{"formula": "ScSb(100) on AuSn4(010)", "xc": "r2SCAN+rVV10", "ideal work of separation (W_sep) [J/m²]": 0.65, "minimum interfacial distance [Å]": 2.90, "ΔΦ (ScSb relative to AuSn4) [eV]": -0.04}
{"formula": "Sn3O4", "sg": "P21/c, No. 14", "xc": "rVV10", "bulk elastic modulus [GPa]": 40}
{"formula": "ScCo2Ga3", "sg": "Cmcm, No. 63", "xc": "r²SCAN", "remark": "The state that began with all its spins parallel has lost its moments, and lies 4.7 meV per spin above this order in r2SCAN, which is far less than parallel spins do in the model. So its spins don't follow the model, and none of these values can be relied on", "mean local plus induced spin moment per Co atom [μB]": 0.47}
{"formula": "PtCu6Ag", "sg": "P4/mmm, No. 123", "xc": "r²SCAN", "formation energy per atom [eV atom⁻¹]": -0.04}
{"formula": "Mo2CSi", "sg": "Pmm2", "xc": "GGA-PBEsol", "frequency of the lowest Γ-point optical mode (negative values denote imaginary frequencies) [cm⁻¹]": 134.2, "λ": 0.514, "electronic mean free path at room temperature [nm]": 4.958}
{"formula": "amorphous Si55Al45 oxynitride with 38% N", "xc": "r2SCAN+rVV10", "remark": "a learned potential made the glass", "high-frequency dielectric constant": 3.16, "static dielectric constant κ": 7.84}
{"formula": "BeCd3TeS3", "sg": "R3m", "xc": "GAM", "remark": "doubtful", "mean electronic dielectric constant ε_∞": 6.304, "mean long-wavelength refractive index": 2.511}
{"formula": "CsNa2PuI6", "sg": "R3, No. 146", "xc": "r2SCAN+rVV10 shifted to the HSE06 gap", "RI (long-wavelength limit)": 1.81, "high-frequency dielectric constant ε_∞": 3.28, "RI at 589 nm": 1.86, "long-wavelength birefringence": 0.010, "birefringence (λ = 589 nm)": 0.012, "Abbe no.": 25}
{"formula": "CaMnSiO4(OH)", "sg": "P212121, No. 19", "xc": "r2SCAN+U and HSE06", "centre of the most intense infrared absorption band [cm⁻¹]": 2477, "intensity of the strongest IR band [km/mol]": 4139, "total integrated IR intensity [km/mol]": 11343, "highest LO frequency of the IR-active modes [cm⁻¹]": 2620}
{"formula": "δ-NbN(100) on BeO(10-10)", "xc": "r2SCAN+rVV10", "remark": "this method failed a lab check: work of separation", "ideal work of separation (W_sep) [J/m²]": 0.892}
{"formula": "MgCdZn2O4", "sg": "I-42m", "xc": "r²SCAN", "formation energy per atom [eV atom⁻¹]": -1.81}
{"formula": "CsBiCuBr6", "sg": "P1", "xc": "r2SCAN+rVV10", "energy above hull (E_hull) [meV per atom]": 53, "cohesive energy of the solid [eV atom⁻¹]": 2.76, "ρ [g/cm3]": 4.90, "E_form (SOC) [eV atom⁻¹]": -0.907}